First-principles data

Crystal	Symmetry	Functional	Reflectance (450 nm) [%]	Reflectance (550 nm) [%]	Reflectance (633 nm) [%]	Reflectance (650 nm) [%]
CrIrGa2	#225	r2SCAN	44	44	46	46
Sr3Pt8Ge	#160	r2SCAN	53	53	54	54
YbHfP2	#166	r2SCAN	41	37	38	38
Sr2PdZnN	#11	r2SCAN	36	37	34	34
MgAu6Zn12	#148	r2SCAN	72	72	72	72
Ba3Pt3Zn8	#71	r2SCAN	42	52	59	60
Sc2MnIn	P4/mmm	r2SCAN	43	47	43	43
La2Au4Ga3Sb	#115	r2SCAN	51	56	55	56
ordered CaZn2Ga0.5Al1.5	#115	r2SCAN	53	60	55	54
MnRh4Ga5	#123	r2SCAN	47	46	48	49
NiCuZn5	#123	r2SCAN	57	55	73	76
TiPd2Pt	P4/mmm	r2SCAN	59	68	65	66
Gd2Sc2Ge2O	#139	r2SCAN	40	42	45	45
Rh2Al	Pnma	r2SCAN	61	68	65	66
Sc3Co2Pt	P4/mmm	r2SCAN	48	45	44	44
Ni5ZnGa2	#65	r2SCAN	49	61	66	67
Rb2CuTe2	#12	r2SCAN+rVV10	14	8	6	9
RuSi	Pnma	r2SCAN	47	46	46	46
CaBi2NbO8	#65	r2SCAN	23	20	16	15
Ca3Au8In	#160	r2SCAN	55	55	67	69
Ni4Rh5	#139	r2SCAN	70	73	73	73
YRhBi2	P4/nmm	r2SCAN+rVV10	49	52	58	59
HfCo2Zn	#123	r2SCAN	49	53	55	55
VMoN2	#194	r2SCAN	41	46	47	49